Task: estimate the DFT-r2SCAN result for AuCs3Ge4 in Pmmn (T = 300 K).
Answer: median speed (heat carriers along the best direction) 1.3 km/s and median lifetime (heat carriers along the best direction) 8.6 ps

Task: estimate the DFT-r2SCAN result for AgCaF6 in C2/m.
Answer: electron density of states mass 3.3 m_e, effective density of conduction states at 300 K 1.5e+20 per cm³, distance to the next conduction band of its spin 0.31 eV, hole mass 3.5 m_e, hole density of states mass 11 m_e and effective density of valence states at 300 K 9.6e+20 per cm³

Q: What does DFT-r2SCAN give for PbNpP2O8 in R-3?
A: The sizes of spin moments (with spin-orbit coupling, Np) is 2.52 μB and the net spin moment (with spin-orbit coupling) is 2.87 μB per formula unit.

Task: estimate the DFT-r2SCAN result for NiAs-type BiPt in P6_3/mmc.
Answer: mean Bader charge (Pt) -0.70 e and mean Bader charge (Bi) 0.70 e

Task: estimate the DFT-r2SCAN result for InAg2Sr in P6_3/mmc.
Answer: field gradient Vzz (In) 13.0 ×10²¹ V/m², field gradient's asymmetry (In) 0.00, quadrupole coupling size (In) 243 MHz and highest NQR line (In) 40.5 MHz

Q: What does r2SCAN+rVV10 give for C36H34N4O4 in P-1?
A: The energy above hull is 173 meV/atom, the cohesive energy is 5.10 eV/atom and the density is 1.40 g/cm³.

Task: estimate the r2SCAN+rVV10 result for La8GeP3Te4 in R-3m.
Answer: calculated band gap with spin-orbit coupling 0.00 eV

Q: What does DFT-HSE06 give for the Zn_Li defect in Li2PtI6O18 in P3 (position 1a, x/a = 0, y/b = 0, z/c = 0)?
A: The transition level above valence band (+1/0) is 2.44 eV, the transition level below conduction band (+1/0) is 1.10 eV, the transition level above valence band (0/-1) is 2.60 eV and the transition level below conduction band (0/-1) is 0.94 eV.

Task: estimate the DFT-r2SCAN result for ordered NiGe0.5Si0.5 (010) in Pmc2_1 (outermost layer Si, subsurface Ni).
Answer: work function 4.5 eV

Task: estimate the DFT-r2SCAN result for non-crystalline (MgO)0.59(SiO2)0.41 (remark: a learned potential made the glass).
Answer: formation energy -2.931 eV/atom

Task: estimate the DFT-r2SCAN result for MgB2O4 in Pbcn (T = 600 K).
Answer: lattice thermal conductivity (a) 2.5 W/(m K), lattice thermal conductivity (b) 8.4 W/(m K) and lattice thermal conductivity (c) 2.3 W/(m K)

Task: estimate the DFT-r2SCAN result for a self-trapped hole in BaCO3 in Pmmn.
Answer: trapping energy 0.76 eV, level above valence band 1.99 eV, distortion energy 1.23 eV and hopping barrier 0.21 eV